DFT results

1. Mo2Co3Ag (space group P-6m2): r²SCAN E_f 0.36 eV atom⁻¹
2. Ca2ZnSiTe (space group P63/mmc): HSE E_f -0.99 eV atom⁻¹
3. Ag3BrF3 (space group C2/m): r²SCAN E_f -1.02 eV atom⁻¹
4. BaCoF6 (space group C2/m): r2SCAN+U E_f -2.80 eV atom⁻¹